Calculations on Eu3US6 [R-3] with r2SCAN+rVV10 yield a bare plasma frequency ω_pl of 0.26 eV, an rms electron group velocity at E_F of 0.21 ×10⁵ m/s, an electrical resistivity times electron MFP of 173 ×10⁻¹⁶ Ω m², a lowest plasma frequency ω_p of 0.24 eV, a Drude plasma energy (maximum over directions) of 0.29 eV and a resistivity × MFP along the best axis of 139 ×10⁻¹⁶ Ω m².